| Formula | Space group | Functional | Result |
|---|---|---|---|
| Co$_{6}$MnAs$_{4}$ | P-6m2 | r2SCAN | unit-cell volume (Z = 1) 139.0 Å³ |
| PrBiSe2Cl2 | P4mm | SevenNet-0+D3(BJ) (machine-learned potential) | unit-cell volume 149.9 Å³; number of formula units Z 1; volume per atom 24.99 Å³ |
| Cu$_{4}$GeSb$_{3}$ | Pm-3m | PET-OMAD-S (machine-learned potential) | unit-cell volume (Z = 1) 147.5 Å³ |
| Pt$_{2}$BaAs | I-42d | r²SCAN+rVV10 | unit-cell volume 434.6 Å³; number of formula units Z 4; volume per atom 27.16 Å³ |
| otavite (CdCO3) | R-3c | SevenNet-l3i5 (machine-learned potential) | unit-cell volume (hexagonal axes, 30 atoms) 361.7 Å³ |
| rhombohedral lanthanum ferrite | - | PBE+U | unit-cell volume (hexagonal axes, Z = 6) 373.8 Å³ |
| monoclinic gallium telluride | - | HSE06+D3(BJ) | unit-cell volume 685.1 Å³; number of atoms in the cell 24 |
| SnNi$_{3}$PtSi | P3m1 | SevenNet-l3i5 (machine-learned potential) | unit-cell volume (Z = 2) 164.5 Å³ |